monoclinic Al₂GeO₆Sr (space group C2/c, no. 15), hydrogen interstitial defect (Hᵢ), Δμ at the growth limit of lowest defect ΔHf by r²SCAN with HSE06 band edges -> formation energy in the +1 charge state with the Fermi level at the valence band maximum -2.63 eV, formation energy in the -1 charge state with the Fermi level at the valence band maximum 5.67 eV
orthorhombic MgSe₂Zn (space group Pmc2₁, no. 26), thulium substitutional on zinc (TmZn), Δμ at the growth limit of lowest defect ΔHf by r²SCAN+rVV10 with HSE06 band edges -> formation energy in the +1 charge state with the Fermi level at the valence band maximum -0.76 eV, formation energy in the 0 charge state with the Fermi level at the valence band maximum 2.20 eV, formation energy in the -1 charge state with the Fermi level at the valence band maximum 5.30 eV
orthorhombic Pt₃Se₈Ta₂ (space group Pbam, no. 55), fluorine substitutional on selenium (FSe), 4h position, fractional coordinates 0.07, 0.37, 0.5, optimal growth conditions for forming this defect by r²SCAN with HSE06 band edges -> formation energy in the +1 charge state with the Fermi level at the valence band maximum 1.54 eV, formation energy in the -1 charge state with the Fermi level at the valence band maximum 3.27 eV
rhombohedral Hf₃S₈Zr (space group R-3m, no. 166), hafnium on the zirconium site (HfZr), Δμ at the growth limit of lowest defect ΔHf by r²SCAN+rVV10 with HSE06 band edges -> formation energy in the +2 charge state with the Fermi level at the valence band maximum 0.89 eV, formation energy in the 0 charge state with the Fermi level at the valence band maximum -0.05 eV
tetragonal BaCuFS (space group P4/nmm, no. 129), copper vacancy (VCu), Δμ at the growth limit of lowest defect ΔHf by r²SCAN with HSE06 band edges -> formation energy in the 0 charge state with the Fermi level at the valence band maximum 0.60 eV, formation energy in the -1 charge state with the Fermi level at the valence band maximum 0.72 eV
K2NiF4-type Ca₂GeO₄, oxygen interstitial (Oᵢ), Δμ at the growth limit of lowest defect ΔHf by r²SCAN with HSE06 band edges (remark: further charges may be stable) -> formation energy in the +2 charge state with the Fermi level at the valence band maximum 1.71 eV, formation energy in the +1 charge state with the Fermi level at the valence band maximum 1.43 eV, formation energy in the 0 charge state with the Fermi level at the valence band maximum 2.24 eV, formation energy in the -1 charge state with the Fermi level at the valence band maximum 5.06 eV, formation energy in the -2 charge state with the Fermi level at the valence band maximum 7.73 eV
rhombohedral P₂S₆Te (space group R3, no. 146), chlorine substitutional on sulfur (ClS), 9b lattice site, (x, y, z) = (-0.01, 0.31, 0.97), growth limit where this defect forms most easily by r²SCAN+rVV10 with HSE06 band edges -> formation energy in the +1 charge state with the Fermi level at the valence band maximum -0.09 eV, formation energy in the 0 charge state with the Fermi level at the valence band maximum 1.00 eV, formation energy in the -1 charge state with the Fermi level at the valence band maximum 2.27 eV
tetragonal Al₂MgN₄Si (space group I-42m, no. 121), magnesium vacancy (VMg), Δμ at the growth limit of lowest defect ΔHf by r²SCAN with HSE06 band edges (remark: further charges may be stable) -> formation energy in the -1 charge state with the Fermi level at the valence band maximum 6.48 eV, formation energy in the -2 charge state with the Fermi level at the valence band maximum 9.03 eV
orthorhombic Cu₂S₃Si (space group Cmc2₁, no. 36), copper on the silicon site (CuSi), Δμ at the growth limit of lowest defect ΔHf by r²SCAN with HSE06 band edges -> formation energy in the -3 charge state with the Fermi level at the valence band maximum 5.72 eV
hexagonal BaCF₂O₃Zn (space group P6₃/m, no. 176), barium vacancy (VBa), Δμ at the growth limit of lowest defect ΔHf by r²SCAN with HSE06 band edges -> formation energy in the +1 charge state with the Fermi level at the valence band maximum 4.91 eV, formation energy in the -1 charge state with the Fermi level at the valence band maximum 5.57 eV, formation energy in the -2 charge state with the Fermi level at the valence band maximum 7.27 eV
PbFCl-type FNdS, phosphorus substitutional on sulfur (PS), Δμ at the growth limit of lowest defect ΔHf by r²SCAN with HSE06 band edges -> formation energy in the +3 charge state with the Fermi level at the valence band maximum -1.31 eV, formation energy in the 0 charge state with the Fermi level at the valence band maximum 1.53 eV, formation energy in the -1 charge state with the Fermi level at the valence band maximum 2.90 eV
Bi2Se2S (space group Pnma), Bi vacancy, site 4c at 0.01 0.25 0.17, in the growth that favours it most by r²SCAN+rVV10 with HSE06 band edges -> formation energy in the +3 charge state with the Fermi level at the valence band maximum -0.35 eV, formation energy in the +2 charge state with the Fermi level at the valence band maximum 0.24 eV, formation energy in the +1 charge state with the Fermi level at the valence band maximum 0.49 eV, formation energy in the 0 charge state with the Fermi level at the valence band maximum 1.81 eV, formation energy in the -1 charge state with the Fermi level at the valence band maximum 2.16 eV, formation energy in the -3 charge state with the Fermi level at the valence band maximum 3.46 eV